DFT results

## K2PdBr4 (P4/mmm), CB electrons
r2SCAN+SOC results
Seebeck coefficient (1e+18 cm⁻³ doping, 300 K): -522 μV K⁻¹
Seebeck coefficient (1e+19 cm⁻³ doping, 300 K): -326 μV K⁻¹
Seebeck coefficient (1e+20 cm⁻³ doping, 300 K): -148 μV K⁻¹
Seebeck coefficient (1e+21 cm⁻³ doping, 300 K): -40 μV K⁻¹

## Ca4BiSbS (I4mm), hole transport
r2SCAN+SOC results
remark: The undoped crystal's own electrons and holes change the coefficient by 10 μV/K or more up to 10¹⁸ per cm³ at 900 K, and the second set's often at heavier doping and lower temperature too. Those values hang on the gap, and on giving electrons and holes the same relaxation time. r2SCAN usually makes a gap too narrow
Seebeck coefficient (1e+18 cm⁻³ doping, 300 K): 343 μV K⁻¹
Seebeck coefficient (1e+19 cm⁻³ doping, 300 K): 168 μV K⁻¹
Seebeck coefficient (1e+20 cm⁻³ doping, 300 K): 71 μV K⁻¹

## GaAl3O6 (R-3), CB electrons
HSE06+SOC results
Seebeck coefficient (1e+18 cm⁻³ doping, 300 K): -369 μV K⁻¹
Seebeck coefficient (1e+19 cm⁻³ doping, 300 K): -182 μV K⁻¹
Seebeck coefficient (1e+20 cm⁻³ doping, 300 K): -53 μV K⁻¹

## Sr3Ga3TaSi2O14 (P321), hole transport
r2SCAN+SOC results
remark: The holes are so heavy that they may hop rather than move in bands, which the calculation assumes
Seebeck coefficient (1e+18 cm⁻³ doping, 300 K): 750 μV K⁻¹
Seebeck coefficient (1e+19 cm⁻³ doping, 300 K): 551 μV K⁻¹
Seebeck coefficient (1e+20 cm⁻³ doping, 300 K): 353 μV K⁻¹
Seebeck coefficient (1e+21 cm⁻³ doping, 300 K): 153 μV K⁻¹

## SnS2 (R-3m), hole transport
r2SCAN+SOC results
Seebeck coefficient (1e+18 cm⁻³ doping, 300 K): 757 μV K⁻¹
Seebeck coefficient (1e+19 cm⁻³ doping, 300 K): 558 μV K⁻¹
Seebeck coefficient (1e+20 cm⁻³ doping, 300 K): 361 μV K⁻¹
Seebeck coefficient (1e+21 cm⁻³ doping, 300 K): 170 μV K⁻¹

## BaAg2SnTeS3 (P1), holes
r2SCAN+SOC results
remark: The undoped crystal's own electrons and holes change the coefficient by 10 μV/K or more up to 10¹⁸ per cm³ at 900 K, and the second set's often at heavier doping and lower temperature too. Those values hang on the gap, and on giving electrons and holes the same relaxation time. r2SCAN usually makes a gap too narrow. HSE06 gives these bands a gap of 1.31 eV
Seebeck coefficient (1e+18 cm⁻³ doping, 300 K): 406 μV K⁻¹
Seebeck coefficient (1e+19 cm⁻³ doping, 300 K): 215 μV K⁻¹
Seebeck coefficient (1e+20 cm⁻³ doping, 300 K): 71 μV K⁻¹

## SrCuSbTe3 (P2_1/m), CB electrons
r2SCAN+SOC results
remark: The undoped crystal's own electrons and holes change the coefficient by 10 μV/K or more up to 10¹⁸ per cm³ at 600 K and up to 10¹⁹ at 900 K, and the second set's often at heavier doping and lower temperature too. Those values hang on the gap, and on giving electrons and holes the same relaxation time. r2SCAN usually makes a gap too narrow. HSE06 gives these bands a gap of 0.89 eV
Seebeck coefficient (1e+18 cm⁻³ doping, 300 K): -391 μV K⁻¹
Seebeck coefficient (1e+19 cm⁻³ doping, 300 K): -204 μV K⁻¹
Seebeck coefficient (1e+20 cm⁻³ doping, 300 K): -70 μV K⁻¹
Seebeck coefficient (1e+21 cm⁻³ doping, 300 K): -25 μV K⁻¹

## CaSn2O3 (Pnma), holes
HSE06+SOC results
Seebeck coefficient (1e+18 cm⁻³ doping, 300 K): 608 μV K⁻¹
Seebeck coefficient (1e+19 cm⁻³ doping, 300 K): 410 μV K⁻¹
Seebeck coefficient (1e+20 cm⁻³ doping, 300 K): 217 μV K⁻¹
Seebeck coefficient (1e+21 cm⁻³ doping, 300 K): 64 μV K⁻¹